Computed values

[r2SCAN+rVV10] Sr2GaSnP [P21/m], 119Sn Mössbauer spectrum: isomer shift (IS) at the Sn site relative to CaSnO3 or SnO2 = 1.96 mm/s, nuclear quadrupole splitting of Sn = -0.61 mm/s, Sn-site Vzz = 6.45 ×10²¹ V/m², EFG asymmetry parameter η at the Sn site = 0.93
[r2SCAN+rVV10] Pb3SnSe4 [P4/mmm], 119Sn Mössbauer spectroscopy: isomer shift (IS) at the Sn site relative to CaSnO3 or SnO2 = 3.74 mm/s, EFG asymmetry parameter η at the Sn site = 0.00
[DFT (r2SCAN)] Pd8Sn [I4/mmm], 119Sn Mössbauer spectroscopy: isomer shift (IS) at the Sn site relative to CaSnO3 or SnO2 = 1.38 mm/s, nuclear quadrupole splitting of Sn = -0.11 mm/s, Sn-site Vzz = 1.29 ×10²¹ V/m², EFG asymmetry parameter η at the Sn site = 0.00
[DFT (r2SCAN)] dolomite-type BaSn(BO3)2, 119Sn Mössbauer spectroscopy: isomer shift (IS) at the Sn site relative to CaSnO3 or SnO2 = -0.10 mm/s, nuclear quadrupole splitting of Sn = -0.08 mm/s, Sn-site Vzz = 1.02 ×10²¹ V/m², EFG asymmetry parameter η at the Sn site = 0.00
[DFT (r2SCAN)] MgTiSn(PO4)3 [R3c], 119Sn Mössbauer spectroscopy: isomer shift (IS) at the Sn site relative to CaSnO3 or SnO2 = -0.25 mm/s, nuclear quadrupole splitting of Sn = -0.05 mm/s, Sn-site Vzz = 0.64 ×10²¹ V/m², EFG asymmetry parameter η at the Sn site = 0.00
[DFT (r2SCAN)] ordered MgRh2Sn0.5Ge0.5 [P4/mmm], 119Sn Mössbauer spectroscopy: isomer shift (IS) at the Sn site relative to CaSnO3 or SnO2 = 1.22 mm/s, nuclear quadrupole splitting of Sn = 0.00 mm/s, Sn-site Vzz = 0.049 ×10²¹ V/m², EFG asymmetry parameter η at the Sn site = 0.00
[DFT (r2SCAN)] La12SnSi5 [Immm], 119Sn Mössbauer spectroscopy: isomer shift (IS) at the Sn site relative to CaSnO3 or SnO2 = 1.80 mm/s
[DFT (r2SCAN)] Cu3Sn(PO4)4 [Pm], 119Sn Mössbauer spectroscopy: isomer shift (IS) at the Sn site relative to CaSnO3 or SnO2 = -0.06 mm/s, nuclear quadrupole splitting of Sn = -1.07 mm/s, Sn-site Vzz = 12.9 ×10²¹ V/m², EFG asymmetry parameter η at the Sn site = 0.04
[DFT (r2SCAN)] ordered Ba0.5Sr0.5Pd2Sn [P-6m2], 119Sn Mössbauer spectroscopy: isomer shift (IS) at the Sn site relative to CaSnO3 or SnO2 = 1.64 mm/s, nuclear quadrupole splitting of Sn = -1.31 mm/s, Sn-site Vzz = 15.9 ×10²¹ V/m², EFG asymmetry parameter η at the Sn site = 0.00
[DFT (r2SCAN)] Ba8RhAu2Sn [P2/m], 119Sn Mössbauer spectroscopy: isomer shift (IS) at the Sn site relative to CaSnO3 or SnO2 = 2.16 mm/s, nuclear quadrupole splitting of Sn = -1.18 mm/s, Sn-site Vzz = 13.1 ×10²¹ V/m², EFG asymmetry parameter η at the Sn site = 0.73
[DFT (r2SCAN)] La14ScSn [P4/mmm], 119Sn Mössbauer spectrum: isomer shift (IS) at the Sn site relative to CaSnO3 or SnO2 = 1.81 mm/s, EFG asymmetry parameter η at the Sn site = 0.00
[DFT (r2SCAN)] La4AuSn [P2_1/m], 119Sn Mössbauer spectroscopy: isomer shift (IS) at the Sn site relative to CaSnO3 or SnO2 = 1.81 mm/s
[r2SCAN+rVV10] Al2Sn2Se5 [C2/m], 119Sn Mössbauer spectrum: isomer shift (IS) at the Sn site relative to CaSnO3 or SnO2 = 3.65 mm/s, nuclear quadrupole splitting of Sn = 0.21 mm/s, Sn-site Vzz = -2.43 ×10²¹ V/m², EFG asymmetry parameter η at the Sn site = 0.42
[DFT (r2SCAN)] Rb4Mg2PbSn [Amm2], 119Sn Mössbauer spectroscopy: isomer shift (IS) at the Sn site relative to CaSnO3 or SnO2 = 2.08 mm/s, nuclear quadrupole splitting of Sn = -0.24 mm/s, Sn-site Vzz = 2.54 ×10²¹ V/m², EFG asymmetry parameter η at the Sn site = 0.87
[DFT (r2SCAN)] Ag3SnF7 [Cm], 119Sn Mössbauer spectroscopy: isomer shift (IS) at the Sn site relative to CaSnO3 or SnO2 = -0.28 mm/s, nuclear quadrupole splitting of Sn = -0.25 mm/s, Sn-site Vzz = 2.86 ×10²¹ V/m², EFG asymmetry parameter η at the Sn site = 0.45
[r2SCAN+rVV10] K2CuSnCl5 [Cmc2_1], 119Sn Mössbauer spectroscopy: isomer shift (IS) at the Sn site relative to CaSnO3 or SnO2 = 4.05 mm/s, nuclear quadrupole splitting of Sn = 0.65 mm/s, Sn-site Vzz = -7.81 ×10²¹ V/m², EFG asymmetry parameter η at the Sn site = 0.23
[DFT (r2SCAN)] NaNpSn2I8 [P2/m], 119Sn Mössbauer spectroscopy: isomer shift (IS) at the Sn site relative to CaSnO3 or SnO2 = 4.02 mm/s, nuclear quadrupole splitting of Sn = -0.30 mm/s, Sn-site Vzz = 3.34 ×10²¹ V/m², EFG asymmetry parameter η at the Sn site = 0.75
[r2SCAN+rVV10] AgSn2Sb [R-3m], 119Sn Mössbauer spectroscopy: isomer shift (IS) at the Sn site relative to CaSnO3 or SnO2 = 2.54 mm/s, nuclear quadrupole splitting of Sn = -0.10 mm/s, Sn-site Vzz = 1.23 ×10²¹ V/m², EFG asymmetry parameter η at the Sn site = 0.00
[r2SCAN+rVV10] Sn2SbSe6 [C2/m], 119Sn Mössbauer spectroscopy: isomer shift (IS) at the Sn site relative to CaSnO3 or SnO2 = 1.43 mm/s, nuclear quadrupole splitting of Sn = -0.08 mm/s, Sn-site Vzz = 0.93 ×10²¹ V/m², EFG asymmetry parameter η at the Sn site = 0.14
[DFT (r2SCAN)] Rh3Sn [P63/mmc], 119Sn Mössbauer spectrum: isomer shift (IS) at the Sn site relative to CaSnO3 or SnO2 = 1.31 mm/s, nuclear quadrupole splitting of Sn = 0.12 mm/s, Sn-site Vzz = -1.42 ×10²¹ V/m², EFG asymmetry parameter η at the Sn site = 0.00
[r2SCAN+rVV10] Hg7SnP4Br6 [P2_13], 119Sn Mössbauer spectroscopy: isomer shift (IS) at the Sn site relative to CaSnO3 or SnO2 = 3.66 mm/s, nuclear quadrupole splitting of Sn = 0.83 mm/s, Sn-site Vzz = -10.1 ×10²¹ V/m², EFG asymmetry parameter η at the Sn site = 0.00
[DFT (r2SCAN)] HgSnF6 [R-3], 119Sn Mössbauer spectrum: isomer shift (IS) at the Sn site relative to CaSnO3 or SnO2 = -0.28 mm/s, nuclear quadrupole splitting of Sn = 0.12 mm/s, Sn-site Vzz = -1.44 ×10²¹ V/m², EFG asymmetry parameter η at the Sn site = 0.00
[DFT (r2SCAN)] LaSn2Ge [P4/mmm], 119Sn Mössbauer spectroscopy: isomer shift (IS) at the Sn site relative to CaSnO3 or SnO2 = 2.45 mm/s, nuclear quadrupole splitting of Sn = -1.34 mm/s, Sn-site Vzz = 16.2 ×10²¹ V/m², EFG asymmetry parameter η at the Sn site = 0.03
[DFT (r2SCAN)] Pd6Ag5Sn [P2/m], 119Sn Mössbauer spectrum: isomer shift (IS) at the Sn site relative to CaSnO3 or SnO2 = 1.61 mm/s, nuclear quadrupole splitting of Sn = 0.46 mm/s, Sn-site Vzz = -5.41 ×10²¹ V/m², EFG asymmetry parameter η at the Sn site = 0.36
[r2SCAN+rVV10] NaSnSb [P6_3mc], 119Sn Mössbauer spectroscopy: isomer shift (IS) at the Sn site relative to CaSnO3 or SnO2 = 2.40 mm/s, nuclear quadrupole splitting of Sn = 1.05 mm/s, Sn-site Vzz = -12.7 ×10²¹ V/m², EFG asymmetry parameter η at the Sn site = 0.00
[DFT (r2SCAN)] Pd5InSn [P4/mmm], 119Sn Mössbauer spectroscopy: isomer shift (IS) at the Sn site relative to CaSnO3 or SnO2 = 1.65 mm/s, nuclear quadrupole splitting of Sn = 0.57 mm/s, Sn-site Vzz = -6.84 ×10²¹ V/m², EFG asymmetry parameter η at the Sn site = 0.00
[DFT (r2SCAN)] LuAgSn [P6_3mc], 119Sn Mössbauer spectroscopy: isomer shift (IS) at the Sn site relative to CaSnO3 or SnO2 = 1.65 mm/s, nuclear quadrupole splitting of Sn = -0.43 mm/s, Sn-site Vzz = 5.15 ×10²¹ V/m², EFG asymmetry parameter η at the Sn site = 0.00
[DFT (r2SCAN)] MgRh2Sn [P4/mmm], 119Sn Mössbauer spectroscopy: isomer shift (IS) at the Sn site relative to CaSnO3 or SnO2 = 1.27 mm/s, nuclear quadrupole splitting of Sn = -0.38 mm/s, Sn-site Vzz = 4.64 ×10²¹ V/m², EFG asymmetry parameter η at the Sn site = 0.00
[DFT (r2SCAN)] Heusler Co2TiSn [Fm-3m], 119Sn Mössbauer spectroscopy: isomer shift (IS) at the Sn site relative to CaSnO3 or SnO2 = 1.16 mm/s, nuclear quadrupole splitting of Sn = 0.00 mm/s
[DFT (r2SCAN)] Y5Sn [Cmmm], 119Sn Mössbauer spectroscopy: isomer shift (IS) at the Sn site relative to CaSnO3 or SnO2 = 1.65 mm/s, nuclear quadrupole splitting of Sn = 0.27 mm/s, Sn-site Vzz = -2.92 ×10²¹ V/m², EFG asymmetry parameter η at the Sn site = 0.82
[DFT (r2SCAN)] Rh3SnTe5 [P2/m], 119Sn Mössbauer spectroscopy: isomer shift (IS) at the Sn site relative to CaSnO3 or SnO2 = 2.15 mm/s, nuclear quadrupole splitting of Sn = -1.54 mm/s, Sn-site Vzz = 18.6 ×10²¹ V/m², EFG asymmetry parameter η at the Sn site = 0.04
[r2SCAN+rVV10] BaCa2SnI8 [P2/m], 119Sn Mössbauer spectroscopy: isomer shift (IS) at the Sn site relative to CaSnO3 or SnO2 = 4.06 mm/s, nuclear quadrupole splitting of Sn = -0.29 mm/s, Sn-site Vzz = 3.42 ×10²¹ V/m², EFG asymmetry parameter η at the Sn site = 0.40